Computed values

NdS₂Tl [R3̄m, No. 166], free carriers (electrons) by r2SCAN + spin-orbit coupling → Seebeck coefficient at 300 K (doping 1e+18 per cm³) -644 μV/K, Seebeck coefficient at 300 K (doping 1e+19 per cm³) -446 μV/K, Seebeck coefficient at 300 K (doping 1e+20 per cm³) -253 μV/K, Seebeck coefficient at 300 K (doping 1e+21 per cm³) -84 μV/K